First-principles data

[DFT (PBEsol)] GeTe, slab cut parallel to the (100) plane, thickness of about 12 Å, with substitution of the outermost Ge by Cd: density of states within about 0.2 eV of the Fermi level = 0.344 states/eV per atom
[DFT (PBE)] W2MoN3 in P-62m, (10-10) slab, thickness t = 8.6 Å (remark: doubtful): density of states within about 0.2 eV of the Fermi level = 0.609 states/eV per atom
[DFT (PBEsol)] B19 TiPt: density of states within about 0.2 eV of the Fermi level = 0.991 states/eV per atom, mean Fermi velocity = 3.369 10⁵ m/s
[DFT (PBEsol)] LiIrGa2 in Fm-3m, at p = 3 GPa: density of states within about 0.2 eV of the Fermi level = 0.372 states/eV per atom, mean Fermi velocity = 8.339 10⁵ m/s, shear modulus (Hill average) = 45.38 GPa, Young's modulus (Hill average) = 124.0 GPa, elastic constant C11 = 172.8 GPa, elastic constant C12 = 145.2 GPa
[DFT (PBE)] WMo3 in P4/mmm, keeping the NbMo3 lattice: density of states within about 0.2 eV of the Fermi level = 0.587 states/eV per atom, mean Fermi velocity = 5.772 10⁵ m/s
[DFT (LDA)] Pd in Fm-3m, at p = 15 GPa: density of states within about 0.2 eV of the Fermi level = 1.958 states/eV per atom, mean Fermi velocity = 3.217 10⁵ m/s
[DFT (LDA)] ZrC2 in P6/mmm: density of states within about 0.2 eV of the Fermi level = 0.277 states/eV per atom, mean Fermi velocity = 8.935 10⁵ m/s
[DFT (r2SCAN)] B19 TiAu martensite, (110) slab, thickness t = 7.3 Å: density of states within about 0.2 eV of the Fermi level = 0.825 states/eV per atom, spin polarisation near the Fermi level = 27.35 %, largest spin moment on one atom = 0.950 μB
[DFT (LDA)] WSiC2 in P-4m2, on the lattice of TiSiC2: density of states within about 0.2 eV of the Fermi level = 0.462 states/eV per atom
[DFT (PBE)] Ti2AlN MAX phase: density of states within about 0.2 eV of the Fermi level = 0.464 states/eV per atom
[DFT (PBE)] CsHgBr3 in Pm-3m (remark: doubtful): density of states within about 0.2 eV of the Fermi level = 0.145 states/eV per atom
[DFT (LDA)] MgAgSb in F-43m, at 3 GPa: density of states within about 0.2 eV of the Fermi level = 0.149 states/eV per atom